Simulation summary

Q: What does HSE06 give for interstitial chlorine at the interface of Si0.75Ge0.25 grown on (110)-oriented silicon (at a coverage of 1.19 × 10¹⁴ atoms cm⁻²) (remark: the alloy is an ordered stand-in)?
A: The segregation energy (from the interior of Si) is -0.11 eV, the segregation energy (from the interior of Si0.75Ge0.25) is -0.03 eV and the partition energy (inside Si0.75Ge0.25 less inside Si) is -0.08 eV.